Calculated properties

According to r²SCAN, orthorhombic ScHfB4 (space group #71) has an intensity reflection coefficient at 450 nm of 47 %, an intensity reflection coefficient at 550 nm of 42 %, an intensity reflection coefficient at 633 nm of 36 % and an intensity reflection coefficient at 650 nm of 35 %. At the r²SCAN level, orthorhombic Nd11Ru4In9 (space group #65) shows a D_calc of 7.99 g cm⁻³, a formation energy ΔE_cp relative to the most competing phases of -17 meV atom⁻¹ and an electronic density of states at the Fermi level N(E_F) of 0.73 per eV per atom.